Computed values

We ran DFT (r2SCAN) on a (0001) slab of CuLa3S7Sn (P6_3) (outermost layer half a layer of S, subsurface S and, on the other side, outermost layer half a layer of S, subsurface Cu) and found that its mean specific surface energy is 0.67 J m⁻² and its average isotropic surface stress (positive = tensile) is 0.6 N/m.

When the (101) surface of TiRuGe (Ima2) (ending in RuGe over TiRu and, on the other side, ending in TiGe2 over Ti) is calculated with DFT (r2SCAN), the mean specific surface energy is 1.88 J m⁻² and the average isotropic surface stress (positive = tensile) is 2.1 N/m.

When the (001) surface of La6Co13Sn (I4/mcm) (ending in Sn over 2 La and, on the other side, ending in 2 La over La) is calculated with DFT (r2SCAN), the mean specific surface energy is 0.97 J m⁻² and the average isotropic surface stress (positive = tensile) is -0.4 N/m.

When a (110) slab of FePd7 (Fm-3m) (outermost layer FePd3, subsurface 4 Pd and, on the other side, outermost layer 4 Pd, subsurface FePd3) is calculated with DFT (r2SCAN), the mean specific surface energy is 1.77 J m⁻² and the average isotropic surface stress (positive = tensile) is 1.2 N/m.

We ran r²SCAN+rVV10 on a (10-11) slab of AsCdPSn (R3m) (outermost layer As, subsurface Sn and, on the other side, outermost layer Cd, subsurface P) and found that its mean specific surface energy is 0.90 J m⁻² and its average isotropic surface stress (positive = tensile) is 1.4 N/m.

When a (311) slab of CuMnSb (F-43m) (outermost layer Mn, subsurface Sb and, on the other side, outermost layer Cu, subsurface Sb) is calculated with DFT (r2SCAN), the mean specific surface energy is 0.95 J m⁻² and the average isotropic surface stress (positive = tensile) is 0.2 N/m.

We ran DFT (r2SCAN) on a (10-11) slab of C3GaTa4 (P6_3/mmc) (outermost layer Ta, subsurface C (out of TaC), Ga (out of TaGa), Ta (out of TaGa), Ta, Ta, C, C, TaC, TaGa, C, Ta (out of TaGa) and Ta and, on the other side, outermost layer Ga (out of TaGa), subsurface Ta, Ta, C, TaC, Ga (out of TaGa), C, Ta (out of TaGa), Ta, Ta (out of TaC), Ta, C, C, C and TaC) and found that its mean specific surface energy is 2.42 J m⁻² and its average isotropic surface stress (positive = tensile) is 3.5 N/m.

We ran DFT (r2SCAN) on a (001) slab of RuV2 (I4/mmm) (outermost layer V, subsurface V and, on the other side, outermost layer Ru, subsurface V) and found that its mean specific surface energy is 3.30 J m⁻² and its average isotropic surface stress (positive = tensile) is 2.5 N/m.

We ran DFT (r2SCAN) on a (10-1) slab of Ag4CdGe2S7 (Cc) (outermost layer half a layer of Ag, subsurface S) and found that its mean specific surface energy is 0.44 J m⁻² and its average isotropic surface stress (positive = tensile) is 0.0 N/m.

We ran DFT (r2SCAN) on the (10-10) surface of NiIr2F9 (P321) (ending in half a plane of NiF over F) and found that its mean specific surface energy is 0.69 J m⁻² and its average isotropic surface stress (positive = tensile) is -0.2 N/m.

When a (110) slab of AgLaMg11 (C2/m) (outermost layer Mg, subsurface Mg3Ag and, on the other side, outermost layer Mg, subsurface LaMg4) is calculated with DFT (r2SCAN), the mean specific surface energy is 0.86 J m⁻² and the average isotropic surface stress (positive = tensile) is 0.4 N/m.

When a (110) slab of As8Ga7In (F-43m) (outermost layer Ga4As4, subsurface InGa3As4 and, on the other side, outermost layer InGa3As4, subsurface Ga4As4) is calculated with DFT (r2SCAN), the mean specific surface energy is 0.67 J m⁻² and the average isotropic surface stress (positive = tensile) is 0.6 N/m.

When a (10-10) slab of AgGeSc (P-62m) (outermost layer Ag, subsurface Ge and, on the other side, outermost layer AgGeSc, subsurface Ag) is calculated with DFT (r2SCAN), the mean specific surface energy is 1.47 J m⁻² and the average isotropic surface stress (positive = tensile) is 1.1 N/m.

When the (011) surface of Yb8Si11 (Imm2) (ending in Yb over Si and, on the other side, ending in YbSi over Si) is calculated with DFT (r2SCAN), the mean specific surface energy is 1.10 J m⁻² and the average isotropic surface stress (positive = tensile) is 0.7 N/m.

We ran r²SCAN+rVV10 on a (10-1) slab of C10H14N2O8P2Zn2 (P2_1/c) (outermost layer half a layer of H, subsurface HO (out of HO2), HP, CH, CO2, H, ZnN, C, C, C, C, C, C, ZnN, H, CO2, CH, H, HP, HO2 and 2 H and, on the other side, outermost layer H, subsurface O (out of HO2), 2 H, half a layer of H and HO2) and found that its mean specific surface energy is 0.18 J m⁻², its cleavage energy is 22.4 meV/Å², its position of filled surface states above the valence band edge is 0.42 eV, its surface LUMO depth below the bulk conduction band minimum is 0.13 eV and its average isotropic surface stress (positive = tensile) is 0.2 N/m.

When the (0001) surface of SrC6 (P63/mmc) (ending in Sr over 6 C and, on the other side, ending in 6 C over Sr) is calculated with DFT (r2SCAN), the mean specific surface energy is 0.35 J m⁻² and the average isotropic surface stress (positive = tensile) is 1.9 N/m.

When the (0001) surface of As4Se3 (R-3m) (ending in As over As and, on the other side, ending in Se over As) is calculated with r²SCAN+rVV10, the mean specific surface energy is 0.18 J m⁻², the cleavage energy is 22.8 meV/Å² and the average isotropic surface stress (positive = tensile) is 0.8 N/m.

When the (10-11) surface of KCu4As2 (R-3m) (ending in half a plane of As over Cu) is calculated with DFT (r2SCAN), the mean specific surface energy is 0.86 J m⁻² and the average isotropic surface stress (positive = tensile) is 0.4 N/m.

We ran DFT (r2SCAN) on a (10-10) slab of AgLuSn (P-62m) (outermost layer Sn, subsurface Lu and, on the other side, outermost layer Ag, subsurface AgLuSn) and found that its mean specific surface energy is 1.27 J m⁻² and its average isotropic surface stress (positive = tensile) is 0.9 N/m.

We ran DFT (r2SCAN) on a (100) slab of O8SiSn6 (F-43m) (outermost layer 2 O, subsurface Sn and, on the other side, outermost layer 2 O, subsurface 4 Sn) and found that its mean specific surface energy is 0.72 J m⁻², its position of filled surface states above the valence band edge is 0.48 eV, its surface LUMO depth below the bulk conduction band minimum is 0.71 eV and its average isotropic surface stress (positive = tensile) is 0.4 N/m.

When a (11-1) slab of AsCd2P3Si2 (C2) (outermost layer As, subsurface CdSi and, on the other side, outermost layer P, subsurface Cd) is calculated with DFT (r2SCAN), the mean specific surface energy is 0.76 J m⁻², the surface LUMO depth below the bulk conduction band minimum is 0.45 eV and the average isotropic surface stress (positive = tensile) is 0.9 N/m.

When a (10-10) slab of Co3Ru (P-6m2) (outermost layer 2 Co, subsurface CoRu and, on the other side, outermost layer CoRu, subsurface 2 Co) is calculated with DFT (r2SCAN), the mean specific surface energy is 2.26 J m⁻² and the average isotropic surface stress (positive = tensile) is 0.9 N/m.

We ran DFT (r2SCAN) on a (001) slab of CuGe2LaMn (I-4m2) (outermost layer half a layer of La, subsurface Ge) and found that its mean specific surface energy is 1.24 J m⁻² and its average isotropic surface stress (positive = tensile) is 0.5 N/m.

We ran DFT (r2SCAN) on the (10-11) surface of ScMgPd2Ga2 (P-3m1) (ending in Pd over Ga and, on the other side, ending in Mg over Pd) and found that its mean specific surface energy is 1.37 J m⁻² and its average isotropic surface stress (positive = tensile) is 0.7 N/m.

When a (0001) slab of Al2Li3 (R-3m) (outermost layer Li, subsurface Al and, on the other side, outermost layer Li, subsurface Li and Al) is calculated with DFT (r2SCAN), the mean specific surface energy is 0.67 J m⁻² and the average isotropic surface stress (positive = tensile) is 0.3 N/m.

When a (10-11) slab of stumpflite (PtSb) (outermost layer Sb, subsurface Pt and, on the other side, outermost layer Pt, subsurface Sb) is calculated with DFT (r2SCAN), the mean specific surface energy is 0.80 J m⁻² and the average isotropic surface stress (positive = tensile) is 0.8 N/m.

When a (111) slab of PdSiSr (P2_13) (outermost layer half a layer of Sr, subsurface Pd and, on the other side, outermost layer half a layer of Sr, subsurface Si) is calculated with DFT (r2SCAN), the mean specific surface energy is 1.17 J m⁻² and the average isotropic surface stress (positive = tensile) is 0.2 N/m.

When a (210) slab of Cd7Te8Zn (F-43m) (outermost layer Te (out of 3 Te), subsurface Te and, on the other side, outermost layer 2 Te (out of 3 Te), subsurface Cd3Zn) is calculated with r²SCAN+rVV10, the mean specific surface energy is 0.57 J m⁻², the position of filled surface states above the valence band edge is 0.76 eV and the average isotropic surface stress (positive = tensile) is 0.2 N/m.

We ran r²SCAN+U on a (010) slab of AgCoF5 (C2/c) (outermost layer half a layer of Ag2Co2, subsurface 2 F) and found that its mean specific surface energy is 0.67 J m⁻², its surface LUMO depth below the bulk conduction band minimum is 0.59 eV and its average isotropic surface stress (positive = tensile) is 0.1 N/m.

When the (010) surface of Cd3Zn2TeSe4 (Imm2) (ending in CdSe over Zn and, on the other side, ending in CdTe over CdSe) is calculated with r²SCAN+rVV10, the mean specific surface energy is 0.44 J m⁻² and the average isotropic surface stress (positive = tensile) is 0.5 N/m.

When a (001) slab of CoIn2Sc3 (P4/mmm) (outermost layer Sc, subsurface Co and, on the other side, outermost layer In, subsurface Sc and In) is calculated with DFT (r2SCAN), the mean specific surface energy is 1.36 J m⁻² and the average isotropic surface stress (positive = tensile) is 1.3 N/m.

When a (001) slab of Fe7Zn (I4/mmm) (outermost layer 2 Fe, subsurface 2 Fe and 2 Fe and, on the other side, outermost layer FeZn, subsurface 2 Fe) is calculated with DFT (r2SCAN), the mean specific surface energy is 2.01 J m⁻² and the average isotropic surface stress (positive = tensile) is 2.1 N/m.